DFT results

K3MgBr6 (Cmc21) was studied in r2SCAN+rVV10, where its energy above hull equals 95 meV/atom, its cohesive energy equals 2.97 eV/atom, its states at Fermi level equals 0.06 per eV per atom, its unenhanced Sommerfeld coefficient equals 1.5 mJ/(mol K²) and its density equals 2.85 g/cm³. trigonal VWSi2C4 (#156) (at the lattice parameters of NbWSi2C4) was studied in PBEsol+DMFT, where its electronic heat capacity coefficient γ equals 6.848 mJ/(mol K²). tetragonal Sc9In2Al (#123) was studied in r2SCAN, where its energy above hull equals 24 meV/atom, its cohesive energy equals 4.05 eV/atom, its states at Fermi level equals 0.64 per eV per atom, its unenhanced Sommerfeld coefficient equals 18.2 mJ/(mol K²) and its density equals 4.02 g/cm³. monoclinic AgBiGeTe3 (#11) was studied in r2SCAN+rVV10, where its energy above hull equals 91 meV/atom, its cohesive energy equals 2.95 eV/atom, its states at Fermi level equals 0.05 per eV per atom, its unenhanced Sommerfeld coefficient equals 0.78 mJ/(mol K²), its density equals 7.43 g/cm³ and its formation energy with spin-orbit coupling equals -0.047 eV/atom. trigonal Pd2SnTe3 (#164) was studied in r2SCAN+rVV10, where its energy above hull equals 53 meV/atom, its cohesive energy equals 3.67 eV/atom, its states at Fermi level equals 0.57 per eV per atom, its unenhanced Sommerfeld coefficient equals 8.10 mJ/(mol K²), its density equals 8.15 g/cm³ and its formation energy with spin-orbit coupling equals -0.348 eV/atom. rhombohedral Ca5Sm2Rh (#166) was studied in r2SCAN+rVV10, harmonic, at constant volume, where its harmonic heat capacity at 298 K by r2SCAN equals 194.4 J/(mol K). Within r2SCAN+rVV10, monoclinic As2Se2S (#12) is found to have a vibrational entropy (50 K) of 30.0 J/(mol K), a vibrational entropy (100 K) of 75.5 J/(mol K), a vibrational entropy (200 K) of 145.0 J/(mol K), a vibrational entropy (298 K) of 191.0 J/(mol K), a vibrational entropy (600 K) of 275.5 J/(mol K) and a vibrational entropy (1000 K) of 339.0 J/(mol K). a-Al0.53Hf0.36Si0.11O1.735 was studied in r2SCAN+rVV10 (remark: a learned potential made the glass), where its vibrational entropy at 300 K equals 1.94 k_B per atom and its zero-point energy equals 83.4 meV/atom. Within PBEsol+DMFT, monoclinic Zr2VTe6 (#12) is found to have an electronic heat capacity coefficient γ of 68.040 mJ/(mol K²). tetragonal cerium(IV) germanate (CeGeO4) (#141) was studied in r2SCAN, harmonic, at constant volume, where its harmonic heat capacity at 298 K by r2SCAN equals 115.2 J/(mol K). Within r2SCAN+U, triclinic ZnCo(PO4)(OH) (#2) is found to have a vibrational entropy (50 K) of 10.8 J/(mol K), a vibrational entropy (100 K) of 39.6 J/(mol K), a vibrational entropy (200 K) of 99.0 J/(mol K), a vibrational entropy (298 K) of 151.2 J/(mol K), a vibrational entropy (600 K) of 269.1 J/(mol K) and a vibrational entropy (1000 K) of 370.8 J/(mol K). Within PBEsol+DMFT, cubic palladium monosilicide (PdSi) (#221) is found to have an electronic heat capacity coefficient γ of 1.672 mJ/(mol K²). SrYAgTe3 (P21/m) was studied in r2SCAN+rVV10, where its vibrational entropy (50 K) equals 48.6 J/(mol K), its vibrational entropy (100 K) equals 120.6 J/(mol K), its vibrational entropy (200 K) equals 214.2 J/(mol K), its vibrational entropy (298 K) equals 271.8 J/(mol K), its vibrational entropy (600 K) equals 375.6 J/(mol K) and its vibrational entropy (1000 K) equals 451.8 J/(mol K). Within r2SCAN, orthorhombic PdCm2O4 (#64) is found to have an energy above hull of 11 meV/atom, a cohesive energy of 5.98 eV/atom, a states at Fermi level of 0.22 per eV per atom, an unenhanced Sommerfeld coefficient of 0.64 ×10⁻⁴ k_B/K per atom, a density of 11.12 g/cm³ and a net moment of 0.00 μB per formula unit. CaF2-type cobalt disilicide (CoSi2) was studied in PBEsol+DMFT, where its electronic heat capacity coefficient γ equals 2.559 mJ/(mol K²). In experiments on it, the Sommerfeld coefficient is 3.69 mJ/(mol K²) (low-temperature specific heat). trigonal Ba3Ti2TaO9 (#164) was studied in r2SCAN+U, where its energy above hull equals 3 meV/atom, its states at Fermi level equals 0.14 per eV per atom, its unenhanced Sommerfeld coefficient equals 5.0 mJ/(mol K²), its density equals 6.98 g/cm³ and its formation energy with spin-orbit coupling equals -3.396 eV/atom.